First-principles data

triclinic CdV2O2F8 (P-1) was studied in r2SCAN+rVV10 shifted to the HSE06 gap, where its long-wavelength limit of the optical refractive index n∞ equals 1.74, its ε∞ equals 3.01, its n at 589 nm equals 1.77, its long-wavelength Δn equals 0.204, its birefringence at 589 nm equals 0.216 and its Abbe number equals 36.

Within DFT (r2SCAN), Rb3Na2NpO6 (C2/m) is found to have a hole effective mass mh* at 6° to the [101] axis of 3.1 m₀, a m*h,b of 5.1 m₀ and a hole effective mass mh* at 11° to the [10−1] axis of 11 m₀.

Within r2SCAN+rVV10, monoclinic C2H10MgN8O4 (P2_1/c) is found to have an average Bader volume of Mg of 4.7 Å3, an average Bader volume of C of 8.3 Å3, an average Bader volume of O of 17.8 Å3, an average Bader volume of N of 12.7 Å3 and an average Bader volume of H of 2.6 Å3.

Within DFT (r2SCAN), hexagonal La2Zn6Ga3 (P-62m) is found to have a bare plasma frequency ωpl of 3.23 eV, an RMS Fermi velocity of 3.97 ×10⁵ m/s, a product of electrical resistivity ρ and carrier mean free path λ of 20.7 ×10⁻¹⁶ Ω m², a minimum unscreened plasma frequency of 2.88 eV, a maximum Drude plasma frequency of 3.82 eV and an electrical resistivity times electron mean free path (ρ·λ) for transport along the best axis of 14.4 ×10⁻¹⁶ Ω m².

ScRhNiLi (F-43m) was studied in hybrid DFT (HSE06), where its average volume per atom equals 14.0 A^3/atom.

Ga2Al4O8(O2) (Pnnm) was studied in DFT (r2SCAN), where its magnetic moment per atom equals 0.00 μ_B/atom.

The In vacancy (V_{In}) in In40O60 glass (site-to-site average) was studied in hybrid DFT (HSE06) (remark: this method failed its lab check; a learned potential made the glass), where its (2-/3-) CTL above the VBM equals 1.43 eV, its (2-/3-) CTL below the CBM equals 0.69 eV, its (1-/3-) CTL above the VBM equals 1.82 eV and its (1-/3-) CTL below the CBM equals 0.30 eV.

Hole carriers in monoclinic Cu2In2TeS3 (C2) was studied in r2SCAN with spin–orbit coupling (remark: The undoped crystal's own electrons and holes change the coefficient by 10 μV/K or more up to 10¹⁹ per cm³ at 600 K and up to 10²⁰ at 900 K, and the second set's often at heavier doping and lower temperature too. Those values, of which some even have their sign reversed, hang on the gap, and on giving electrons and holes the same relaxation time. r2SCAN usually makes a gap too narrow. HSE06 gives these bands a gap of 1.01 eV), where its Seebeck coefficient α for a doping density of 1e+18/cm³ at 600 K equals -80 μV K⁻¹, its Seebeck coefficient α for a doping density of 1e+19/cm³ at 600 K equals 440 μV K⁻¹, its Seebeck coefficient α for a doping density of 1e+20/cm³ at 600 K equals 304 μV K⁻¹ and its Seebeck coefficient α for a doping density of 1e+21/cm³ at 600 K equals 136 μV K⁻¹.

TiGeSi (C2/c) was studied in DFT (r2SCAN), where its volumetric mass density equals 5.52 g/cm³, its formation energy with respect to competing phases equals 96 meV per atom, its cohesive energy Ec equals 4.85 eV/atom and its D(EF) equals 0.36 per eV per atom.

Within r2SCAN+rVV10, orthorhombic Y3InS6 (Cmc2_1) is found to have a formation energy of -2.00 eV/atom.

Within r2SCAN+U+rVV10, monoclinic CsRbMnBr4 (P2_1/m) is found to have a density-of-states mass of conduction electrons of 0.43 m₀, a conduction-band effective DOS at 300 K of 7.1e+18 cm⁻³, an energy separation to the next conduction band of the same spin of 0.21 eV, a hole effective mass mp* of 1.4 m₀, a density-of-states mass md* for holes of 4.2 m₀ and a 300 K effective density of valence-band states NV of 2.1e+20 cm⁻³.

Zn(NO3)2·2H2O (P21/c) was studied in r2SCAN+rVV10 shifted to the HSE06 gap, where its direct-transition absorption onset at α = 1 × 10⁴ cm⁻¹ equals 5.71 eV, its calculated absorption onset energy minus bandgap equals 0.29 eV, its direct-transition absorption onset at α = 10 × 10⁴ cm⁻¹ equals 6.53 eV, its linear absorption coefficient (direct transitions, 589 nm) equals 0.00 per μm and its limiting efficiency of a 0.5-micrometre-thick solar cell based on the direct absorption spectrum equals 0.0 %.

Ca2PtH4 (Pmmn) was studied in r2SCAN shifted to the HSE06 gap, where its calculated absorption onset energy minus bandgap equals 0.27 eV, its direct-transition absorption onset at α = 10 × 10⁴ cm⁻¹ equals 2.13 eV, its linear absorption coefficient (direct transitions, 589 nm) equals 8.5 per μm and its limiting efficiency of a 0.5-micrometre-thick solar cell based on the direct absorption spectrum equals 21.5 %.

orthorhombic RbK2AlSb2 (Ibam) was studied in r2SCAN+rVV10, where its formation energy relative to the convex hull equals 19 meV per atom, its cohesive energy Ec equals 2.55 eV/atom, its volumetric mass density equals 3.12 g/cm³ and its formation enthalpy with spin-orbit coupling equals -0.549 eV/atom.

Within hybrid DFT (HSE06), the Si–vacancy complex (Si_{Ga}–V_{N}) in gallium nitride (remark: Si_Ga–v_N(+4) may not be converged) is found to have a binding energy Eb (Si_{Ga}¹⁺ + V_{N}³⁺ ⇌ (Si_{Ga}–V_{N})⁴⁺, positive means attraction) of -1.47 eV.

quadruple perovskite BiCu3Cr4O12 (Im-3) was studied in r2SCAN+U, where its calculated minimum vertical gap between the valence and conduction bands equals 0.62 eV and its calculated fundamental gap including spin–orbit effects equals 0.60 eV.

Within r2SCAN+rVV10, the (201) surface of LiCuSnTe2 (Pnma) is found to have a γ_surf of 0.37 J/m^2.

Within the bands' velocities (r2SCAN, with PBEsol's spin-orbit correction), MgPt7 (Fm-3m) is found to have a Drude plasma frequency from r2SCAN, SOC-corrected where applicable of 5.68 eV.

orthorhombic ZrCo2Sn2 (Pmmn) was studied in DFT (r2SCAN), where its shear modulus G equals 59.8 GPa, its modulus of elasticity equals 155 GPa, its Poisson's ratio ν equals 0.29, its volumetric mass density equals 8.38 g/cm³, its B equals 125 GPa and its Ranganathan–Ostoja-Starzewski anisotropy index equals 0.31.

N on Se's site in W2MoSe6 (P-6m2) (site 2h at 1/3 2/3 0.41, in the growth that favours it most) was studied in r2SCAN+rVV10 with HSE06 band edges (remark: further charges may be stable), where its E_f(q = 0, EF = E_VBM) equals 1.40 eV.

a (0 1 0)-oriented monoclinic potassium trifluoromethoxide surface (P2_1/c) was studied in r2SCAN+rVV10, where its valence band maximum below the vacuum level equals 7.66 eV.

tetragonal HfCo2Al5 (I4/mmm) was studied in DFT (r2SCAN), where its calculated energy band gap equals 0.00 eV.

Within r2SCAN+rVV10 with HSE06 band edges, a ZrO2 (100) [Pca2_1]/HfZrO4 (001) [P2_1] [ferroelectric hafnia (100)] stack is found to have a valence band offset (film relative to the substrate) of 0.06 eV and a conduction band offset (film relative to the substrate) of -0.16 eV.

RaTiGe3O9 (P-6c2) was studied in DFT (r2SCAN), where its average net Bader charge per Ra atom equals 1.75 e, its average net Bader charge per Ti atom equals 2.44 e, its average net Bader charge per Ge atom equals 2.50 e and its average net Bader charge per O atom equals -1.30 e.